DFT results

When Na6O2Te (space group #225) is calculated with GGA-PBE, the unit cell volume (Z = 4) is 811.8 Å³.

When NbPtNi4 (space group #216) is calculated with GGA-PBEsol, the unit cell volume is 287.7 Å³, the number of formula units Z is 4 and the volume per atom is 11.99 Å³.

We ran r2SCAN+rVV10 on alpha-titanium nitride bromide (space group #59) and found that its unit cell volume is 109.4 Å³ and its number of formula units Z is 2.

When lead(II) titanate (space group #38) is calculated with RPBE, the unit cell volume is 135.8 Å³, the number of atoms in the cell is 10 and the volume per atom is 13.58 Å³.